DFT results

| crystal | space group | system | theory | result |
|---|---|---|---|---|
| Li2B6O9F2 | Cc | - | DFT-r2SCAN | average net Bader charge per Li atom 0.92 e; average net Bader charge per B atom 2.44 e; average net Bader charge per O atom -1.64 e; average net Bader charge per F atom -0.87 e |
| Pb6SnSTe6 | R3m | - | DFT-r2SCAN | computed minimum direct band gap 0.754 eV |
| (10-10)-oriented V6Mo surface | R-3 | - | DFT-r2SCAN | E_vac − E_F 4.4 eV |
| Fe4GaAl3 | Pmmm | Co substituting for Fe (next to 8 Al), 1 in 16 | PET-OMat-S (machine-learned potential) | substitutional energy -0.6 eV |